With PET-OMat-S (machine-learned potential), we obtain for hcp Fe (space group P63/mmc) (+0.75% biaxial strain in the (11-20) plane) a strain energy of 1.544 meV per atom and a mean biaxial stress (tension positive) of 2.900 GPa.
With DFT (LDA), we obtain for Cu2ZnSnS4 (space group I-4) (biaxially strained by +2.4% in the (001) plane) a strain energy of 5.731 meV per atom and a mean biaxial stress (tension positive) of 2.074 GPa.
Calculations on Al2Se5 (space group C2/m) (under uniaxial strain of -3% in the [010] direction, other dimensions fixed) with HSE06+D3(BJ) yield a strain energy of 7.572 meV per atom and an applied uniaxial stress (σ > 0 for tension) of -3.575 GPa.
Calculations on chalcopyrite ZnGeAs2 (biaxially strained by +2.4% in the (110) plane) with PET-OMat-S (machine-learned potential) yield a strain energy of 10.92 meV per atom and a mean biaxial stress (tension positive) of 2.956 GPa.